First-principles data

rhombohedral Ti2Ni2Zn3 in R-3m by MACE-MPA-0 (machine-learned potential) → cell volume (hexagonal axes, 21 atoms) 298.5 Å³
rhombohedral La2MgPt6B in R-3m by r2SCAN → cell volume (hexagonal axes, Z = 3) 566.7 Å³, volume per atom 18.89 Å³
rhombohedral V4Mn3 in R-3m by r2SCAN → cell volume (hexagonal axes) 249.5 Å³, number of atoms in the cell 21
monoclinic Ti3VB4 in Cm by PBEsol (remark: doubtful: it relaxed to a cell whose proportions differ from the given one's by over 8%) → cell volume (Z = 2) 159.5 Å³
cubic BeSe2 in Pa-3 by PBEsol → cell volume 201.7 Å³, number of formula units Z 4
hexagonal Laves phase CaMg2 by r²SCAN+rVV10 → cell volume (12 atoms) 336.8 Å³
tetragonal La2MoFeSi2 in P-4m2 by SevenNet-0 (machine-learned potential) → cell volume (6 atoms) 129.3 Å³
tetragonal CdMnGe in P4/nmm by HSE06 → cell volume (6 atoms) 117.4 Å³
monoclinic Ti2WAl2 in C2/m by HSEsol → cell volume (10 atoms) 156.0 Å³
orthorhombic BaCuCoAs2 in F222 by PBE → cell volume (20 atoms) 417.9 Å³, volume per atom 20.89 Å³
BaCuTeO6 in P-31m by PBEsol → cell volume (Z = 2) 274.2 Å³, volume per atom 15.23 Å³
rhombohedral AlHTe in R-3 by r2SCAN → cell volume (hexagonal axes) 1372 Å³, number of formula units Z 18, volume per atom 25.41 Å³
orthorhombic Ga2BAsSb2 in Imm2 by PBEsol → cell volume 273.0 Å³, number of atoms in the cell 12, volume per atom 22.75 Å³
tetragonal LaBiAl2O6 in P4/nbm by vdW-DF-cx → cell volume (20 atoms) 217.7 Å³
orthorhombic Ta7Mo in Cmmm by EAM (force field) → cell volume (Z = 2) 282.6 Å³
orthorhombic Pd3B in Pnma by r2SCAN → cell volume (16 atoms) 203.4 Å³
monoclinic Pd2AuIn4 in C2/m by PBEsol → cell volume 295.9 Å³, number of atoms in the cell 14
cubic Hf4GaS8 in F-43m by r2SCAN → cell volume 1125 Å³, number of atoms in the cell 52
orthorhombic ZrMnAl in Amm2 by PBE → cell volume 391.9 Å³, number of formula units Z 8
cubic NaLa3O4 in Pm-3m by r2SCAN → cell volume 130.8 Å³, number of formula units Z 1, volume per atom 16.35 Å³
Zn2InSe4 in I-4 by r²SCAN+rVV10 → cell volume 346.4 Å³, number of atoms in the cell 14
MgMnTe2 in Pmn21 by PBE (remark: not the ground state) → cell volume (8 atoms) 266.6 Å³
tetragonal U2Cu2In in P4/mbm by MACE-MPA-0 (machine-learned potential) (remark: not the ground state) → cell volume 203.9 Å³, number of formula units Z 2
rhombohedral CaPtSc6I12 in R-3 by r²SCAN+rVV10 → cell volume (hexagonal axes) 2008 Å³, number of formula units Z 3, volume per atom 33.46 Å³
orthorhombic ZrPt2 in Pnma by r2SCAN → cell volume (12 atoms) 205.7 Å³
orthorhombic TiTaGe2Si2 in F222 by TPSS → cell volume 355.3 Å³, number of atoms in the cell 24
orthorhombic germanium telluride (GeTe) in Cmc21 by LDA (remark: doubtful: it relaxed to a cell whose proportions differ from the given one's by over 8%) → cell volume (Z = 4) 235.1 Å³
tetragonal Ti5Co3Al2 in P4/mmm by r2SCAN → cell volume 144.8 Å³, number of atoms in the cell 10
monoclinic Sc4N2O3 in C2/m by MACE-MPA-0 (machine-learned potential) → cell volume (18 atoms) 224.5 Å³
tetragonal TaPtGe in P4/nmm by PET-MAD-S 1.6 (machine-learned potential) → cell volume (Z = 2) 101.0 Å³
Li2BiNbO6 in P4/m by r2SCAN → cell volume (10 atoms) 120.3 Å³, volume per atom 12.03 Å³
vacancy-ordered double perovskite rubidium hexachlorostannate by r2SCAN → cell volume (Z = 4) 1055 Å³